{"formula": "Rb2Sr2(CO3)3", "sg": "I213, cubic", "xc": "r2SCAN shifted to the HSE06 gap", "onset of direct absorption at 10 per μm [eV]": 7.93, "direct absorption at 589 nm [per μm]": 0.00, "efficiency of an ideal solar cell 0.5 μm thick by direct absorption [%]": 0.0}